Calculated properties

Crystal & Symmetry & Theory & Result \\
\hline
LaHg2 & P6/mmm & PW91 & unit cell volume (Z = 1) 81.40 Å³; volume per atom 27.13 Å³ \\
Ca₂In₂LaNi₄ & No. 12 & r2SCAN meta-GGA & unit cell volume 368.5 Å³; number of atoms in the cell 18; volume per atom 20.47 Å³ \\
Co₂Ge₂W & No. 139 & HSE06 hybrid DFT & unit cell volume (Z = 2) 130.8 Å³ \\
Al₂Ba₂CaP₄ & No. 12 & PET-OMat-S+D3(BJ) (machine-learned potential) & unit cell volume (18 atoms) 436.7 Å³; volume per atom 24.26 Å³ \\
Co₂O₇Pt₂ & No. 227 & r2SCAN+U & unit cell volume 915.2 Å³; number of formula units Z 8 \\
Ba₅Hg₃O & No. 140 & r2SCAN+rVV10 & unit cell volume 1331 Å³; number of formula units Z 4; volume per atom 36.97 Å³ \\
Rb4OBrI & I4mm & optB88-vdW & unit cell volume (14 atoms) 525.6 Å³ \\
MgSSc₂ & No. 160 & r2SCAN meta-GGA & unit cell volume (hexagonal axes, Z = 3) 262.2 Å³; volume per atom 21.85 Å³ \\
In₃PdRh₂Zr₃ & No. 189 & SevenNet-l3i5 (machine-learned potential) & unit cell volume 174.5 Å³; number of formula units Z 1 \\
GeHfO₃ & No. 160 & LAK & unit cell volume (hexagonal axes) 213.6 Å³; number of formula units Z 3; volume per atom 14.24 Å³ \\
Hf₃S₆Se₄Ta₂ & No. 156 & PBE+D3(BJ) & unit cell volume 319.5 Å³; number of formula units Z 1 \\
TiSi2O6 & C2/c & HSE06 hybrid DFT & unit cell volume (Z = 4) 419.8 Å³ \\